double perovskite Ba₂ScSbO₆, absolute temperature 300 K by DFT (r2SCAN) => phonon frequency below which 50% of the heat is carried for a grain size of 100 nm 102 cm^-1, phonon frequency below which 90% of the heat is carried for a grain size of 100 nm 308 cm^-1